First-principles data

- ScV on amorphous Al2O3: r2SCAN (remark: a learned potential made the glass) work function Φ of the detached electrode 3.11 eV, unrelaxed interfacial separation energy per unit area 3.81 J/m²
- a-HfO2/crystalline Ir3Pt interface, with 4.5 interfacial O atoms per nm²: r2SCAN (remark: a learned potential made the glass) work function Φ of the detached electrode 6.346 eV, unrelaxed interfacial separation energy per unit area 1.843 J/m²
- a-Al2O3/W3Mn interface: r2SCAN (remark: a learned potential made the glass) work function Φ of the detached electrode 4.17 eV, unrelaxed interfacial separation energy per unit area 2.53 J/m²
- a-HfO2/largely disordered HfLu interface: r2SCAN (remark: a learned potential made the glass) work function Φ of the detached electrode 3.369 eV, unrelaxed interfacial separation energy per unit area 4.426 J/m²